F8 Mg1 Zn3(010) (Cm), outermost layer F8 Mg1 Zn3, subsurface F8 Mg1 Zn3 by r2SCAN -> outer atoms move out from slab middle (Mg) -0.10 Å, outer atoms move out from slab middle (Zn) -0.05 Å
Na2OsO4 (P-62m), (10-10) surface, ending in O over O and NaOs by r2SCAN -> outer atoms move out from slab middle (O) -0.11 Å
Bi1 O6 Sr3(10-1) (P21/c), outermost layer O, subsurface O and O by r2SCAN -> outer atoms move out from slab middle (O) -0.57 Å
Ba3 P2(001) (I-42d), outermost layer 2 Ba, subsurface 2 P by r2SCAN+rVV10 -> outer atoms move out from slab middle (Ba) -0.19 Å
U2N2Se (P-3m1), (01-11) surface, ending in N over U by r2SCAN -> outer atoms move out from slab middle (N) -0.17 Å
Ba2 Hf1 Mg1 Se5(100) (Cmc21), outermost layer Ba2 Hf1 Mg1 Se5, subsurface Ba2 Hf1 Mg1 Se5 by r2SCAN+rVV10 -> outer atoms move out from slab middle (Ba) -0.04 Å, outer atoms move out from slab middle (Hf) -0.82 Å, outer atoms move out from slab middle (Mg) -0.17 Å
Ag1 O4 Sr1 V1(010) (P21/m), outermost layer O, subsurface SrAgVO2 by r2SCAN -> outer atoms move out from slab middle (O) -0.17 Å
Ge1 O5 Sn3(001) (P21), outermost layer a half-occupied layer of Sn, subsurface Sn by r2SCAN -> outer atoms move out from slab middle (Sn) -0.26 Å
K2ZrSi3O9·H2O (P212121), (001) surface, ending in H over H, O, half a plane of O, Si, half a plane of O, KO and KO by r2SCAN -> outer atoms move out from slab middle (H) -0.90 Å
Ba2 Cr1 Nb1 O6(10-10) (P63/mmc), outermost layer 2 O, subsurface a half-occupied layer of Ba2Cr4O2 and 4 O by r2SCAN+U -> outer atoms move out from slab middle (O) -0.13 Å
Fe2 P2 Sr1(101) (I4/mmm), outermost layer a half-occupied layer of Sr, subsurface Fe by r2SCAN -> outer atoms move out from slab middle (Sr) -0.26 Å
Ca3SeS2 (P-3m1), (10-10) surface, ending in half a plane of CaSe over CaS by r2SCAN -> outer atoms move out from slab middle (Ca) -0.28 Å, outer atoms move out from slab middle (Se) 0.17 Å
As3 Eu1 Ni5(010) (Cmcm), outermost layer a half-occupied layer of Ni, subsurface 2 Ni and 3 As by r2SCAN -> outer atoms move out from slab middle (Ni) -0.31 Å
Bi2 Sn1 Zn1(110) (I-42d), outermost layer Bi, subsurface ZnSn by r2SCAN+rVV10 -> outer atoms move out from slab middle (Bi) 0.06 Å
Hf1 Mn6 Sn6(10-11) (P6/mmm), outermost layer 2 Sn, subsurface 3 Mn by r2SCAN -> outer atoms move out from slab middle (Sn) 0.05 Å
Al3 Ni2 Tm1(10-10) (P6/mmm), outermost layer a half-occupied layer of Al, subsurface Ni by r2SCAN -> outer atoms move out from slab middle (Al) -0.10 Å
LiCa2C3H(201) (P4/mbm), outermost layer a half-occupied layer of H, subsurface C by r2SCAN -> outer atoms move out from slab middle (H) -0.20 Å
Dy5 Tl3(0001) (P63/mcm), outermost layer a half-occupied layer of Dy, subsurface Dy3Tl3 by r2SCAN -> outer atoms move out from slab middle (Dy) -0.16 Å
2H-AgGaO2(21-30), outermost layer AgO2, subsurface 2 Ga by r2SCAN -> outer atoms move out from slab middle (Ag) -0.02 Å, outer atoms move out from slab middle (O) 0.01 Å
Br1 I3 Pb3 S1(10-1) (P21/m), outermost layer I (out of PbIBr), subsurface PbBr (out of PbIBr) and Pb by r2SCAN+rVV10 -> outer atoms move out from slab middle (I) 0.11 Å
Bi1 Ca1 Cu1(10-12) (P63/mmc), outermost layer CuBi, subsurface 2 Ca by r2SCAN+rVV10 -> outer atoms move out from slab middle (Cu) -0.94 Å, outer atoms move out from slab middle (Bi) 0.11 Å
CTAS (Ca3Al3TaSi2O14), (10-10) slab, outermost layer O, subsurface Ca by r2SCAN -> outer atoms move out from slab middle (O) -0.10 Å
Al4 O7 Sr1(210) (Pmn21), outermost layer O, subsurface Al by r2SCAN -> outer atoms move out from slab middle (O) 0.22 Å
Ba2 O21 Ta6 Te2(001) (C2/m), outermost layer a half-occupied layer of O, subsurface Ba by r2SCAN -> outer atoms move out from slab middle (O) -0.15 Å